Simulation summary

Task: estimate the r2SCAN+rVV10 with HSE06 band edges result for the Rh(111)/Y2SiO5(−111) interface.
Answer: electron barrier height 3.19 eV

Q: What does r2SCAN+rVV10 with HSE06 band edges give for the Pd(001)/LiTaO3(10−10) interface?
A: The electron barrier height is 2.04 eV.

Task: estimate the r2SCAN+rVV10 with HSE06 band edges result for Cmcm YGe(010) on Pm-3m Ca3BiN(110) (remark: this method failed a lab check: a barrier's change between two metals on one substrate).
Answer: electron barrier height 0.137 eV

Q: What does r2SCAN with HSE06 band edges give for PdGe on Cd2SeTe(110) (remark: this method failed a lab check: a barrier's change between two contacts on one III–V crystal; this method failed a lab check: a barrier's change between two nitrides or other such compounds on Si or Ge)?
A: The electron barrier height is -0.11 eV and the hole barrier height is 1.20 eV.